DFT results

Calculations on the La_Sr defect in O4SrTe (Pbcn) with r²SCAN with HSE06 band edges yield a number of unpaired spins in charge state +1 of 0.00, a number of unpaired spins in charge state 0 of 1 and a number of unpaired spins in charge state -1 of 0.00.

Calculations on interstitial O in Ca11Al14O32 (C2) with r²SCAN with HSE06 band edges yield a number of unpaired spins in charge state +1 of 1, a number of unpaired spins in charge state 0 of 0.00, a number of unpaired spins in charge state -1 of 1 and a number of unpaired spins in charge state -2 of 0.00.

With r²SCAN+rVV10 with HSE06 band edges, we obtain for the N_Te defect in strontium calcium telluride SrCa3Te4 (Cmmm) (on the 4i (0, 0.25, 0) site) a number of unpaired spins in charge state +1 of 0.00, a number of unpaired spins in charge state 0 of 1 and a number of unpaired spins in charge state -1 of 0.00.

Calculations on the Si_Ga defect in bismuth gallium oxide Bi3Ga5O12 (Ia-3d) (Wyckoff position 24d at (0.38, 0, 0.25)) with r²SCAN with HSE06 band edges (remark: further charges may be stable) yield a number of unpaired spins in charge state +1 of 0.00 and a number of unpaired spins in charge state 0 of 1.

With r²SCAN with HSE06 band edges, we obtain for the Ni_Ga defect in rubidium gallium chromium oxide RbGaCr2O8 (C2/m) a number of unpaired spins in charge state +1 of 0.00, a number of unpaired spins in charge state 0 of 1 and a number of unpaired spins in charge state -1 of 2.

Calculations on the Se_Cd defect in cadmium scandium selenide CdSc2Se4 (Fd-3m) with r²SCAN+rVV10 with HSE06 band edges (remark: further charges may be stable) yield a number of unpaired spins in charge state +2 of 0.00, a number of unpaired spins in charge state +1 of 1 and a number of unpaired spins in charge state 0 of 0.00.

With r²SCAN with HSE06 band edges, we obtain for the Cu_i defect in strontium copper oxide SrCu2O4 (I4_1/a) (remark: further charges may be stable) a number of unpaired spins in charge state +3 of 0.00, a number of unpaired spins in charge state +2 of 1, a number of unpaired spins in charge state +1 of 0.00 and a number of unpaired spins in charge state -1 of 2.

With r²SCAN with HSE06 band edges, we obtain for the N_O defect in Ba4O8RhSb (Cmmm) (crystallographic site 8o, (x, y, z) = (0.25, 0, 0.26)) a number of unpaired spins in charge state +1 of 2, a number of unpaired spins in charge state 0 of 1 and a number of unpaired spins in charge state -1 of 0.00.

With r²SCAN with HSE06 band edges, we obtain for Ca vacancy in NaCa2Si3O8(OH) (P-1) (site 2i at 0.36 0.42 0.15) a number of unpaired spins in charge state -1 of 1 and a number of unpaired spins in charge state -2 of 0.00.

Calculations on the C_N defect in H6LiN3Na2 (P4_2/m) (Wyck. 8k, x/a = 0.2, y/b = 0.72, z/c = 0.34) with r²SCAN with HSE06 band edges yield a number of unpaired spins in charge state +1 of 0.00, a number of unpaired spins in charge state 0 of 1 and a number of unpaired spins in charge state -1 of 0.00.

Calculations on K on Zn's site in K4ZnAs2 (R-3m) with r²SCAN+rVV10 with HSE06 band edges yield a number of unpaired spins in charge state +2 of 1, a number of unpaired spins in charge state +1 of 0.00 and a number of unpaired spins in charge state 0 of 1.

With r²SCAN with HSE06 band edges, we obtain for the V_Sc defect in orthorhombic perovskite AlO3Sc a number of unpaired spins in charge state -2 of 1 and a number of unpaired spins in charge state -3 of 0.00.

Calculations on the Ti_Al defect in AgAlSe4Si (I-4) with r²SCAN+rVV10 with HSE06 band edges yield a number of unpaired spins in charge state +1 of 0.00, a number of unpaired spins in charge state 0 of 1 and a number of unpaired spins in charge state -1 of 2.

Calculations on the V_Pa defect in rubidium protactinium sulfide RbPaS3 (Pm-3m) with r²SCAN+rVV10 with HSE06 band edges yield a number of unpaired spins in charge state +1 of 0.00, a number of unpaired spins in charge state 0 of 1, a number of unpaired spins in charge state -1 of 0.00 and a number of unpaired spins in charge state -5 of 0.00.

Calculations on the Mg_Ba defect in 1:2 ordered perovskite Ba3MgO9Ta2 (Wyck. 1a, frac. coords. 0 0 0) with r²SCAN with HSE06 band edges yield a number of unpaired spins in charge state +1 of 1 and a number of unpaired spins in charge state 0 of 0.00.

With r²SCAN with HSE06 band edges, we obtain for Zn vacancy in Zn2SiO4 (I-42d) (remark: further charges may be stable) a number of unpaired spins in charge state -1 of 1 and a number of unpaired spins in charge state -2 of 0.00.

Calculations on Fe on Te's site in Bi2O2(TeO3) (Aem2) with r²SCAN+rVV10 with HSE06 band edges yield a number of unpaired spins in charge state +2 of 2, a number of unpaired spins in charge state 0 of 2, a number of unpaired spins in charge state -1 of 5 and a number of unpaired spins in charge state -2 of 4.

With r²SCAN with HSE06 band edges, we obtain for the Pd_i defect in palladium titanium oxide PdTiO4 (I4_1md) (remark: further charges may be stable) a number of unpaired spins in charge state +4 of 0.00 and a number of unpaired spins in charge state +3 of 1.

With r²SCAN with HSE06 band edges, we obtain for the V_In defect in indium aluminum oxide InAlO3 (P6_3/mmc) a number of unpaired spins in charge state -2 of 1 and a number of unpaired spins in charge state -3 of 0.00.

With r²SCAN with HSE06 band edges, we obtain for the Te_As defect in AsIrSb (P2_1/c) a number of unpaired spins in charge state +1 of 0.00 and a number of unpaired spins in charge state 0 of 1.

Calculations on the Te_V defect in O9Te2V2 (P2_1/c) (atomic position 4e: -0.0, 0.25, 0.04) with r²SCAN with HSE06 band edges yield a number of unpaired spins in charge state +1 of 0.00, a number of unpaired spins in charge state 0 of 1 and a number of unpaired spins in charge state -1 of 0.00.

Calculations on the V_Ge defect in As4GeNa8 (Fd-3m) with r²SCAN with HSE06 band edges (remark: further charges may be stable) yield a number of unpaired spins in charge state +2 of 0.00 and a number of unpaired spins in charge state +1 of 1.

With r²SCAN with HSE06 band edges, we obtain for O vacancy in Ba4Ti3O10 (Fmm2) (site 8c at 0 0.07 0.52) (remark: further charges may be stable) a number of unpaired spins in charge state +2 of 0.00 and a number of unpaired spins in charge state +1 of 1.

With r²SCAN with HSE06 band edges, we obtain for the C_N defect in Ga3N3OZn (P1) (Wyck. 1a, frac. coords. 0.49 0.5 0.19) a number of unpaired spins in charge state 0 of 1 and a number of unpaired spins in charge state -1 of 0.00.